| formula | symmetry | system | experiment | method | remark | result |
|---|---|---|---|---|---|---|
| Li8TiO6 | P63cm | neutral missing oxygen atom (next to 6 Li and 1 Ti), cell size N_atoms = 30 | - | HSE06 hybrid DFT | - | calculated electronic gap between occupied and empty levels 2.768 eV |
| LaBiNi2O6 | R3 | - | - | r2SCAN meta-GGA | - | volumetric mass density 8.25 g/cm^3; decomposition energy ΔEd (compound minus competing phases) 14 meV per atom; cohesive energy 5.08 eV/atom |
| AuBiIn | F-43m | - | - | PET-OMat-S (machine-learned potential) | - | elastic constant C11 63.22 GPa; elastic constant C12 61.72 GPa; elastic constant C44 -4.57 GPa |
| SiNCl | Pca21 | - | - | GGA-PBE | - | net magnetization 0.00 Bohr magnetons per atom |
| BaCa2Ti2H14 | I4/mmm | - | - | r2SCAN meta-GGA | - | volumetric mass density 2.96 g/cm^3; decomposition energy ΔEd (compound minus competing phases) -93 meV per atom; cohesive energy 3.12 eV/atom |
| HfCuSi | Pnma | - | - | r2SCAN meta-GGA | - | spectral width of the hyperbolic region 0.00 eV; CIELAB chroma C*ab 4; color coordinate L* 76; a* (CIE 1976 L*a*b*) -2; b* 4; smallest principal value of ħω_p 2.99 eV |
| double perovskite Ba2YSbO6 | Fm-3m | - | - | GGA-PBEsol | - | calculated Eg 3.96 eV |
| In2Ni | I4/mcm | - | - | GGA-PBEsol | - | wavenumber of the lowest-lying optical phonon at the Brillouin zone centre (negative if imaginary) 88.52 cm^-1; basal-plane resistivity due to electron-phonon scattering at room temperature 8.836 μΩ cm; phonon-limited resistivity along the c axis at room temperature 14.48 μΩ cm; electron-phonon coupling strength λ 0.398; mean free path of electrons at room temperature 11.45 nm |
| Tl2HfS3 | P21/m | - | - | r2SCAN meta-GGA | - | volumetric mass density 7.29 g/cm^3; decomposition energy ΔEd (compound minus competing phases) -12 meV per atom; cohesive energy 4.41 eV/atom |
| CaAs9 | R-3m | - | - | r2SCAN meta-GGA | - | net magnetization 0.00 Bohr magnetons per atom |
| olivine-type Mg2SiSe4 | - | - | - | r2SCANh | - | calculated minimum vertical gap between the valence and conduction bands 3.20 eV; volumetric mass density 3.99 g/cm^3; decomposition energy ΔEd (compound minus competing phases) -25 meV per atom |
| B2 MgAu | Pm-3m | -2.4% uniaxial strain along [001] | - | GGA-PBE | - | wavenumber of the lowest-lying optical phonon at the Brillouin zone centre (negative if imaginary) 202.2 cm^-1 |
| KNaFeO(PO4) | Ama2 | - | - | r2SCAN meta-GGA | - | volumetric mass density 2.69 g/cm^3; decomposition energy ΔEd (compound minus competing phases) 18 meV per atom; cohesive energy 4.90 eV/atom |
| CsBi2ClF6 | Imm2 | - | - | r2SCAN+rVV10 | - | static εr 14.3 |
| Ti3Ru3Ge2Si | P-62m | - | - | r2SCAN meta-GGA | - | net magnetization 0.00 Bohr magnetons per atom |
| WMoGe | I-4m2 | - | - | SevenNet-l3i5 (machine-learned potential) | - | cell volume per atom 17.0 A^3/atom |
| RbCu2I3 | Cmcm | - | - | r2SCAN+rVV10 | - | cell volume per atom 33.1 A^3/atom |
| BaMo2N4 | I-4 | - | - | r2SCAN, for the best-conducting or the mean polarisation | above a zero of ε1 at 1.90 eV that is too damped to count | energy of the lowest-lying plasmon mode for the most conducting or the mean polarization 11.91 eV |
| RuGaAl | I4mm | - | - | r2SCAN+rVV10 | - | ΔEf -0.58 eV/atom |
| La2O2Te | I4/mmm | +1% biaxial strain in the (001) plane | - | PET-OMat-S (machine-learned potential) | - | ΔE vs. the undeformed cell 2.499 meV per atom; ⟨σ∥⟩ (tension positive) 1.892 GPa |
| Sr6SnPbO2 | Fm-3m | - | - | r2SCAN meta-GGA | doubtful: it includes the strain energy of another functional's geometry | energy relative to the composition-weighted average of Sr3PbO and Sr3SnO in their Pm-3m forms 0.172 meV per atom |
| BeZnS2 | P-4m2 | +0.5% uniaxial strain along [100] | - | PBEsol on HSE06 bands + SOC | - | orientation-averaged electron mobility at room temperature 140.3 cm² V⁻¹ s⁻¹; μn (∥ stress, 300 K) 113.6 cm² V⁻¹ s⁻¹; mean electron mobility transverse to the applied stress at room temperature 153.7 cm² V⁻¹ s⁻¹; Tr(μh)/3 at room temperature 90.89 cm² V⁻¹ s⁻¹; hole mobility along the stress direction at room temperature 46.46 cm² V⁻¹ s⁻¹; average hole mobility perpendicular to the stress at room temperature 113.1 cm² V⁻¹ s⁻¹ |
| K2NiP | Cmcm | - | - | r2SCAN meta-GGA | - | volumetric mass density 2.74 g/cm^3; cohesive energy 2.77 eV/atom; electronic density of states at the Fermi level N(EF) 0.27 per eV per atom |
| Au3Cu | Pm-3m | - | band gap 0 eV (ordered L1_2, metallic, no gap) | GGA-PBE | - | calculated Eg 0.00 eV |
| AuAg2Sn | P3m1 | - | - | GGA-PBEsol | - | wavenumber of the lowest-lying optical phonon at the Brillouin zone centre (negative if imaginary) 39.31 cm^-1 |
| Ba2CuAsS | P63/mmc | - | - | r2SCAN meta-GGA | - | net magnetization 0.00 Bohr magnetons per atom |
| Tl2MnVCl6 | Fm-3m | - | - | r2SCAN+rVV10 | - | calculated minimum vertical gap between the valence and conduction bands 2.00 eV |
| Cl–Si(O)–Si–Br dimer | - | - | - | VASP (PBE, half hole) | - | Si 2p CLS (right atom) 0.57 eV |
| Li2HgGeTe4 | I-42m | - | - | r2SCAN+rVV10 | - | volumetric mass density 5.98 g/cm^3; decomposition energy ΔEd (compound minus competing phases) 107 meV per atom; cohesive energy 2.66 eV/atom; electronic density of states at the Fermi level N(EF) 0.04 per eV per atom |
| NaTl-type LiGa | - | -3% equibiaxial strain in (001) | - | r2SCAN meta-GGA | - | wavenumber of the lowest-lying optical phonon at the Brillouin zone centre (negative if imaginary) 181.8 cm^-1 |
| FeSiO3 | C2/c | - | - | r2SCAN+rVV10 | - | calculated Eg 0.35 eV |
| Li5Fe3S7 | R3 | - | - | r2SCAN+rVV10 | - | volumetric mass density 2.49 g/cm^3; decomposition energy ΔEd (compound minus competing phases) 56 meV per atom; cohesive energy 3.94 eV/atom |